## Sc$_2$CoIn (space group P4/mmm)
PBEsol results
unit cell volume (4 atoms): 72.84 Å³

## Sc$_3$Mg$_2$Pt$_3$ (space group P6$_3$/mcm)
r2SCAN results
volume of the conventional unit cell: 302.6 Å³
number of atoms in the cell: 16
volume per atom: 18.91 Å³

## Zr$_4$InSi (space group P4/mcc)
r2SCAN results
volume of the unit cell (12 atoms): 253.9 Å³

## FePdSb$_6$ (space group Pn$\bar{3}$)
r2SCAN+rVV10 results
cell volume (Z = 4): 779.2 Å³
volume per atom: 24.35 Å³

## Ga$_2$Si$_2$O$_7$ (space group C2/m)
HSE06 results
unit cell volume (Z = 2): 228.4 Å³

## MoO(SO$_4$) (space group P$\bar{1}$)
HSE06 results
unit cell volume (14 atoms): 179.2 Å³
volume per atom: 12.80 Å³

## HfTi$_2$VSi$_8$ (space group Pm)
PET-OMAD-S (machine-learned potential) results
cell volume: 169.7 Å³
number of formula units Z: 1

## BaInP (space group P4/nmm)
PBEsol results
unit cell volume: 190.0 Å³
number of atoms in the cell: 6